DFT results

Formula  Space group  Theory  Elastic constant (C44) [GPa]  Elastic constant (C55) [GPa]  Elastic constant (C66) [GPa]  Elastic constant (C15) [GPa]  Elastic constant (C25) [GPa]  Elastic constant (C35) [GPa]
MgP$_4$O$_{11}$  P2$_1$/c  r2SCAN meta-GGA  38.9  19.6  19.8  3.5  -5.2  11.5